Calculated properties

Compound; Symmetry; System; Functional; Remark; Result
CuZn2Al; Pmmn; (100) surface, 6.4 Å film; DFT-LDA; -; density of electronic states g(E) within roughly 0.2 eV on either side of the Fermi level 0.326 states/eV per atom
Ag8Al; I4/mmm; -; r²SCAN+rVV10; -; density of electronic states g(E) within roughly 0.2 eV on either side of the Fermi level 0.261 states/eV per atom
CuZn2Ge; Pmm2; -; LDA (VWN); -; "density of electronic states g(E) within roughly 0.2 eV on either side of the Fermi level 0.297 states/eV per atom; mean magnitude of the group velocity on the Fermi surface 9.350 10⁵ m/s"
zinc silicon nitride; R-3m; using the ZnCN2 cell parameters; rSCAN; -; density of electronic states g(E) within roughly 0.2 eV on either side of the Fermi level 0.116 states/eV per atom
Pd2Co3Pt2Ni; I-4m2; +1.5% biaxial strain in the (100) plane, other dimensions held; HSE06 hybrid DFT; doubtful: the cells may differ in a second way, such as a distortion that only some of them made, so their differences needn't come from the stated change; density of electronic states g(E) within roughly 0.2 eV on either side of the Fermi level 0.319 states/eV per atom
TiNiSi4; F222; on the lattice of TiNiGe4; DFT (PBEsol); -; density of electronic states g(E) within roughly 0.2 eV on either side of the Fermi level 0.547 states/eV per atom
(110) Ti2NbPd surface; P4/mmm; 4.5-Å-thick slab; r2SCAN meta-GGA; -; density of electronic states g(E) within roughly 0.2 eV on either side of the Fermi level 1.611 states/eV per atom
NbCdI4; C2/m; -; rev-vdW-DF2; -; density of electronic states g(E) within roughly 0.2 eV on either side of the Fermi level 0.756 states/eV per atom